Computed values

* Mg3In3Sn2 (Pmmm), 119Sn Mössbauer parameters: r2SCAN isomer shift against CaSnO3 or SnO2 (Sn) 2.47 mm/s, quadrupole splitting (Sn) 0.51 mm/s, field gradient Vzz (Sn) -5.81 ×10²¹ V/m², field gradient's asymmetry (Sn) 0.59
* Ca6Sn2ON (Fm-3m), 119Sn Mössbauer parameters: r2SCAN isomer shift against CaSnO3 or SnO2 (Sn) 1.79 mm/s, quadrupole splitting (Sn) 0.00 mm/s
* Cu2PtSn (Pmmn), 119Sn Mössbauer parameters: r2SCAN isomer shift against CaSnO3 or SnO2 (Sn) 1.47 mm/s, quadrupole splitting (Sn) -0.40 mm/s, field gradient Vzz (Sn) 4.62 ×10²¹ V/m², field gradient's asymmetry (Sn) 0.52
* Pr3Sn (Pm-3m), 119Sn Mössbauer parameters: r2SCAN isomer shift against CaSnO3 or SnO2 (Sn) 1.74 mm/s, quadrupole splitting (Sn) 0.00 mm/s
* AcSnF7 (P2_1), 119Sn Mössbauer parameters: r2SCAN isomer shift against CaSnO3 or SnO2 (Sn) -0.36 mm/s, quadrupole splitting (Sn) -0.09 mm/s, field gradient Vzz (Sn) 1.08 ×10²¹ V/m², field gradient's asymmetry (Sn) 0.59